First-principles data

r2SCAN+D3(BJ) run on monoclinic GaS (C2/m) finished: unit-cell volume (Z = 12) = 522.0 Å³